Crystal & Space group & Functional & Remark & Result \\
\hline
ScTi3N4 & Cmmm & MACE-MPA-0 (machine-learned potential) & - & volume of the unit cell (Z = 2) 160.4 Å³ \\
LiFeZrSnO6 & R3 & r2SCAN meta-GGA & not the ground state & volume of the unit cell (hexagonal axes) 338.7 Å³; number of atoms in the cell 30 \\
CdAlGaSe4 & C2 & PET-OMat-S+D3(BJ) (machine-learned potential) & - & cell volume V (14 atoms) 355.9 Å³; volume per atom 25.42 Å³ \\
Y4Au3Al & Pmm2 & r2SCAN meta-GGA & - & conventional cell volume (8 atoms) 192.7 Å³ \\